Mg2NF (No. 141), nitrogen-on-fluorine antisite (NF) by HSE06 → E(+/0) - E_VBM 0.28 eV, E_CBM - E(+/0) 3.32 eV, E(0/-) - E_VBM 0.99 eV, E_CBM - E(0/-) 2.61 eV, E(-/2-) - E_VBM 1.96 eV, E_CBM - E(-/2-) 1.64 eV
Li2SnI6 (No. 163) by r2SCAN+rVV10 → bulk modulus B 19 GPa